Calculations on TeO3 (P6322) (at 300 K) with r2SCAN yield a phonon frequency below which 50% of the heat is carried of 98 1/cm and a phonon frequency below which 90% of the heat is carried of 191 1/cm.
Calculations on Cs2Rb4Au2O (I4/mmm) with r2SCAN yield an interstitial electron count per f.u. of 0.03.
With HSE06, we obtain for monoclinic Na2MnGe2S6 (Cc) a calculated direct band gap of 3.20 eV.
With r2SCAN+rVV10, we obtain for BiIn3Te6 (P21/m) a compression modulus of 25 GPa.